Compound, Space group, Method, Isochoric heat capacity (50 K) [J/(mol K)], Isochoric heat capacity (100 K) [J/(mol K)], Isochoric heat capacity (200 K) [J/(mol K)], Isochoric heat capacity (298 K) [J/(mol K)], Isochoric heat capacity (600 K) [J/(mol K)], Isochoric heat capacity (1000 K) [J/(mol K)]
K3Fe2O4, Fdd2, r2SCAN+U, 43.2, 106.2, 167.4, 192.6, 215.1, 221.4
CrF8H2K2, "P21/c, no. 14", r2SCAN+U, 72, 140, 208, 243, 286, 303
C4FeY2, "Ibam, no. 72", DFT (r2SCAN), 16.8, 49.7, 97.3, 123.9, 155.4, 166.6
As3Ca3Y, "P213, no. 198", DFT (r2SCAN), 52.5, 117.6, 156.8, 165.9, 172.2, 173.6